Calculations on Cu₂PmBS₄ (space group P3₁21) (temperature: 300) with r2SCAN meta-GGA yield a lattice thermal conductivity along the c axis at 300 K (BTE, r2SCAN) of 2.02 W/m-K.